First-principles data

AuCuRhMn (I-4m2, tetragonal) by r2SCAN => Mn–Au nearest-neighbor distance 2.68 Å, Mn–Rh nearest-neighbor distance 2.68 Å, Rh–Cu nearest-neighbor distance 2.68 Å
Au4Cu2Sr3 (C2/m, monoclinic) by r2SCAN => Cu–Au nearest-neighbor distance 2.54 Å, Sr–Au nearest-neighbor distance 3.25 Å
Ga2Au4MgBa (R-3m, rhombohedral) by r2SCAN => Au–Ga nearest-neighbor distance 2.67 Å, Mg–Au nearest-neighbor distance 2.70 Å, Ba–Au nearest-neighbor distance 3.37 Å
Zn2Mg10La (Fmmm, orthorhombic) by r2SCAN => Mg–Zn nearest-neighbor distance 2.83 Å, NN Mg–Mg separation 2.85 Å, La–Mg nearest-neighbor distance 3.52 Å
AlGa2Ca5 (I4/mcm, tetragonal) by r2SCAN => NN Ga–Ga separation 2.46 Å, Ca–Ga nearest-neighbor distance 3.17 Å, Ca–Al nearest-neighbor distance 3.36 Å
PuBa2SbO6 (C2/m, monoclinic) by r2SCAN+U => Sb–O nearest-neighbor distance 2.00 Å, Pu–O nearest-neighbor distance 2.32 Å, Ba–O nearest-neighbor distance 2.78 Å
Fe2Ir6Zn (P42/mnm) by r2SCAN => Fe–Ir nearest-neighbor distance 2.64 Å, NN Ir–Ir separation 2.65 Å, Ir–Zn nearest-neighbor distance 2.70 Å
RhNiCr2 (P4/mmm, tetragonal) by r2SCAN => NN Cr–Cr separation 2.60 Å, Ni–Rh nearest-neighbor distance 2.60 Å
Zr6AgAu (I4/mmm) by r2SCAN => Zr–Ag nearest-neighbor distance 3.01 Å, Zr–Au nearest-neighbor distance 3.01 Å, NN Zr–Zr separation 3.15 Å
NaO8 (R-3m, rhombohedral) by r2SCAN => NN O–O separation 1.20 Å, Na–O nearest-neighbor distance 2.38 Å
OsTbBa2O6 (Fm-3m, cubic) by r2SCAN => Os–O nearest-neighbor distance 1.96 Å, Tb–O nearest-neighbor distance 2.23 Å, Ba–O nearest-neighbor distance 2.97 Å
C3H8ON2 (P21212) by r2SCAN+rVV10 => H–N nearest-neighbor distance 1.02 Å, C–H nearest-neighbor distance 1.09 Å, C–O nearest-neighbor distance 1.25 Å
MoLaO4Cl (P21/c, monoclinic) by r2SCAN => Mo–O nearest-neighbor distance 1.75 Å, La–O nearest-neighbor distance 2.48 Å, La–Cl nearest-neighbor distance 3.01 Å
V5B6 (Cmmm) by r2SCAN => NN B–B separation 1.73 Å, V–B nearest-neighbor distance 2.20 Å
MnDyKSe3 (Cmcm, orthorhombic) by r2SCAN+rVV10 => Mn–Se nearest-neighbor distance 2.47 Å, Dy–Se nearest-neighbor distance 2.86 Å, K–Se nearest-neighbor distance 3.31 Å
Zr2Ir3Ga (P63/mmc) by r2SCAN => Ir–Ga nearest-neighbor distance 2.53 Å, Zr–Ir nearest-neighbor distance 2.87 Å
NpSc3K3S8 (R-3m, rhombohedral) by r2SCAN+rVV10 => Sc–S nearest-neighbor distance 2.61 Å, Np–S nearest-neighbor distance 2.69 Å, K–S nearest-neighbor distance 3.16 Å
Na4Sb3AsSe8 (R-3m, rhombohedral) by r2SCAN+rVV10 => As–Se nearest-neighbor distance 2.76 Å, Sb–Se nearest-neighbor distance 2.87 Å, Na–Se nearest-neighbor distance 2.96 Å
PtNiSr2O6 (Cm, monoclinic) by r2SCAN+U => Pt–O nearest-neighbor distance 1.94 Å, Ni–O nearest-neighbor distance 2.02 Å, Sr–O nearest-neighbor distance 2.47 Å
Ga2MoTa3C2 (P3m1, trigonal) by r2SCAN => Mo–C nearest-neighbor distance 2.12 Å, Ta–C nearest-neighbor distance 2.17 Å, Mo–Ga nearest-neighbor distance 2.73 Å, Ta–Ga nearest-neighbor distance 2.80 Å
Fe2Pt (Immm) by r2SCAN => NN Fe–Fe separation 2.55 Å, Fe–Pt nearest-neighbor distance 2.64 Å
LaSb2 (Cmce, orthorhombic) by r2SCAN+rVV10 => NN Sb–Sb separation 2.82 Å, La–Sb nearest-neighbor distance 3.20 Å
Cu2InSnSe4 (I-42m) by r2SCAN+rVV10 => Cu–Se nearest-neighbor distance 2.42 Å, In–Se nearest-neighbor distance 2.61 Å, Sn–Se nearest-neighbor distance 2.73 Å
Sn4CrSe8 (R-3m, rhombohedral) by r2SCAN+rVV10 => Cr–Se nearest-neighbor distance 2.58 Å, Sn–Se nearest-neighbor distance 2.75 Å
C18H6F10 (P-1, triclinic) by r2SCAN+rVV10 => C–H nearest-neighbor distance 1.08 Å, C–F nearest-neighbor distance 1.33 Å, NN C–C separation 1.36 Å
ordered K0.5Na0.5SH (C2/m, monoclinic) by r2SCAN+rVV10 => H–S nearest-neighbor distance 1.35 Å, Na–S nearest-neighbor distance 2.98 Å, K–S nearest-neighbor distance 3.19 Å
SnBiCsTe3 (P21/m, monoclinic) by r2SCAN+rVV10 => Sn–Te nearest-neighbor distance 2.85 Å, Bi–Te nearest-neighbor distance 3.04 Å, Cs–Te nearest-neighbor distance 3.82 Å
V4OF11 (P1, triclinic) by r2SCAN+U => V–O nearest-neighbor distance 1.65 Å, V–F nearest-neighbor distance 1.90 Å
Pd8Ge2Se (C2/m, monoclinic) by r2SCAN => Pd–Ge nearest-neighbor distance 2.42 Å, Pd–Se nearest-neighbor distance 2.58 Å
TiPt2Si (Cmcm, orthorhombic) by r2SCAN => Pt–Si nearest-neighbor distance 2.40 Å, Ti–Si nearest-neighbor distance 2.65 Å
KOH (P21/c, monoclinic) by r2SCAN => O–H nearest-neighbor distance 0.97 Å, K–O nearest-neighbor distance 2.67 Å
Hf3Se2 (I4/mmm, tetragonal) by r2SCAN+rVV10 => Hf–Se nearest-neighbor distance 2.71 Å